r²SCAN predicts that Mg4Pd5Pt4 (space group I4/m) has a reflectance (450 nm) of 57 %, a reflectance (550 nm) of 62 %, a reflectance (633 nm) of 64 % and a reflectance (650 nm) of 64 %.
DD-RSH-CAM gives F_S in HfOS (space group P213) a transition level above valence band (+1/0) of 4.31 eV and a transition level below conduction band (+1/0) of 0.06 eV.